[hybrid DFT (HSE06)] ordered Hf0.5Zr0.5O2 (P-1), N_O, on the 2i (0.43, 0.17, 0.34) site (remark: further charges may be stable): (0/-) level relative to the valence band maximum = 2.07 eV, (0/-) level's depth below the conduction band minimum = 3.36 eV
[DFT (r2SCAN)] ZnV2Te2O10 (P-1), at 600 K: phonon thermal conductivity = 1.8 W m-1 K-1, phonon thermal conductivity of the isotopically pure crystal = 1.8 W m-1 K-1, κph with boundary scattering for 100 nm grains = 1.6 W m-1 K-1, lattice contribution to the thermal diffusivity = 0.56 mm²/s, constant-volume heat capacity = 3.15 MJ/(m³ K), heat-capacity-weighted anharmonic linewidth-to-frequency ratio in percent = 6.6
[r2SCAN+rVV10] I4/mmm Pa(110) on P-3m1 CaZn2As2(0001): minimum atom–atom distance between film and substrate = 2.90 Å, interface dipole (ID) = -0.23 eV
[DFT (r2SCAN)] Ca5Ga2Sn (I4/mcm) (remark: metallic, and in good metals electrons carry most of the heat): bulk/shear modulus ratio = 1.60, longitudinal speed of sound = 4.40 km/s, transverse acoustic velocity = 2.57 km/s, mean sound speed = 2.85 km/s, Debye temp. = 274 K, minimum phonon thermal conductivity = 0.55 W m-1 K-1
[r2SCAN+rVV10] CaFe2I6 (C2/m): mean Ca-site bond distance (CN = 6) = 3.082 Å
[DFT (r2SCAN)] BiLiOSr2 (P4/mmm): electron band mass = 0.20 m0
[DFT (r2SCAN)] ClO2Rb (Cmcm): 4p orbital population per Rb atom (occupied states) = 6.0, occupied Rb 4p band center relative to the valence band maximum = -10.37 eV, 3p orbital population per Cl atom (occupied states) = 3.5, occupied Cl 3p band center relative to the valence band maximum = -6.16 eV, 2p orbital population per O atom (occupied states) = 4.7, occupied O 2p band center relative to the valence band maximum = -3.79 eV
[HSEsol] O6RuSrTe (P312), -1.6% uniaxial strain parallel to [0001]: largest local magnetic moment (spin contribution) = 1.561 Bohr magnetons